DFT results

Na2CuAs [Cmcm, No. 63] was studied in hybrid DFT (HSE06), where its conventional cell volume equals 339.0 Å³ and its number of formula units Z equals 4.

RbK2LuBr6 [R3, No. 146] was studied in MACE-MPA-0 (machine-learned potential), where its cell volume (hexagonal axes) equals 1232 Å³ and its number of atoms in the cell equals 30.

Al2CF2 [R-3m, No. 166] was studied in SevenNet-l3i5+D3(BJ) (machine-learned potential) (remark: doubtful: it relaxed to a cell whose proportions differ from the given one's by over 8%), where its volume of the unit cell (hexagonal axes) equals 150.0 Å³ and its number of formula units Z equals 3.

Hf8C3N3 [C2/m, No. 12] was studied in DFT (r2SCAN), where its cell volume V equals 381.7 Å³ and its number of formula units Z equals 2.

Within PBE0, Cd2Zn3S4Se [I-4m2] is found to have a volume of the conventional unit cell of 451.5 Å³ and a number of atoms in the cell of 20.

Within DFT (r2SCAN), Cr3Ir7 [C2/m] is found to have a unit cell volume (20 atoms) of 275.7 Å³.

manganese(II) chloride (MnCl2) [P42/nmc, No. 137] was studied in SevenNet-0+D3(BJ) (machine-learned potential) (remark: not the ground state; doubtful: it relaxed to a cell whose proportions differ from the given one's by over 8%), where its unit-cell volume equals 155.7 Å³ and its number of atoms in the cell equals 6.

Within DFT (r2SCAN), CsCl-type TmCd [Pm-3m, No. 221] is found to have a unit-cell volume (2 atoms) of 49.40 Å³.

lithium hydrosulfide (LiSH) [R3m, No. 160] was studied in r²SCAN+rVV10, where its cell volume V (hexagonal axes, 9 atoms) equals 138.2 Å³.

Within PBEsol+D3(BJ), GeSSe [P3m1, No. 156] is found to have a volume of the conventional unit cell (3 atoms) of 58.39 Å³.

In2Ga2Al3As7 [R3m] was studied in r²SCAN+D3(BJ), where its unit cell volume (hexagonal axes, Z = 3) equals 1009 Å³.

Rh3Al [Pm-3m, No. 221] was studied in DFT (LDA), where its cell volume (4 atoms) equals 53.23 Å³ and its volume per atom equals 13.31 Å³.

Within PET-OMat-S (machine-learned potential), Co2NiCuAl4 [Amm2, No. 38] is found to have a unit cell volume of 193.7 Å³ and a number of atoms in the cell of 16.

GaAlPBi [P3m1, No. 156] was studied in DFT (r2SCAN), where its unit cell volume (Z = 1) equals 102.6 Å³.

ZrRuFePb [F-43m, No. 216] was studied in AM05, where its unit cell volume equals 257.9 Å³ and its number of atoms in the cell equals 16.

Within PET-OMat-S (machine-learned potential), TaRh2Al3 [P4/mmm, No. 123] is found to have a cell volume (Z = 1) of 87.68 Å³.

HfIrGe [P-6m2, No. 187] was studied in DFT (r2SCAN), where its unit cell volume equals 49.39 Å³, its number of formula units Z equals 1 and its volume per atom equals 16.46 Å³.

SrSnS3 [Pnma, No. 62] was studied in PBE+D3(BJ), where its unit-cell volume (Z = 4) equals 454.3 Å³ and its volume per atom equals 22.71 Å³.

Within DFT (r2SCAN), TaMnAl [Imma] is found to have a unit-cell volume of 179.6 Å³ and a number of atoms in the cell of 12.

Ba3Sn2O7 [I4/mmm] was studied in DFT (r2SCAN), where its conventional cell volume equals 370.9 Å³ and its number of formula units Z equals 2.

Within DFT (r2SCAN), Ta3C [P21/m, No. 11] is found to have a unit cell volume of 240.2 Å³ and a number of formula units Z of 4.

Within DFT (r2SCAN), Nb2Cr3Mn [P63/mmc, No. 194] is found to have a cell volume V (12 atoms) of 167.8 Å³ and a volume per atom of 13.98 Å³.

Hg2FeWO6 [C2/m, No. 12] was studied in r²SCAN+U, where its unit cell volume equals 728.0 Å³ and its number of formula units Z equals 4.

TiSi3O8 [C2/m] was studied in rigid-ion Morse (force field), where its cell volume V equals 212.4 Å³ and its number of formula units Z equals 2.

Within SevenNet-0 (machine-learned potential), LiCa4Ga3N6 [Im-3m, No. 229] is found to have a unit cell volume (28 atoms) of 454.6 Å³ and a volume per atom of 16.24 Å³.

InAl3N3P [Pm, No. 6] was studied in DFT (LDA), where its unit cell volume equals 107.2 Å³ and its number of formula units Z equals 1.

Within r²SCAN+rVV10, Cd3Zn2Sn [P4/mmm, No. 123] is found to have a unit cell volume (Z = 1) of 119.7 Å³.

Sr2ScTaO6 [P4/mmm, No. 123] was studied in DFT (LDA), where its cell volume equals 127.6 Å³, its number of atoms in the cell equals 10 and its volume per atom equals 12.76 Å³.

Within DFT (r2SCAN), FeNi3Al2 [P-3m1, No. 164] is found to have a unit-cell volume of 69.84 Å³ and a number of formula units Z of 1.

Hf2ZrTi7Zn10 [I4mm, No. 107] was studied in DFT (r2SCAN), where its unit cell volume (40 atoms) equals 640.6 Å³ and its volume per atom equals 16.02 Å³.

TaNbW2 [Pmmm, No. 47] was studied in DFT (PBEsol), where its volume of the unit cell equals 65.95 Å³ and its number of formula units Z equals 1.

zirconium germanate (ZrGeO4) [C2/m, No. 12] was studied in DFT (r2SCAN), where its unit cell volume (Z = 4) equals 312.1 Å³.